Eu(NH3)2Br2 (C2/m) | r2SCAN+rVV10 shifted to the HSE06 gap | onset of direct absorption at 1 per μm: 3.33 eV | theoretical onset above band gap: 0.54 eV | onset of direct absorption at 10 per μm: 4.27 eV | direct absorption at 589 nm: 0.00 per μm | efficiency of an ideal solar cell 0.5 μm thick by direct absorption: 2.9 %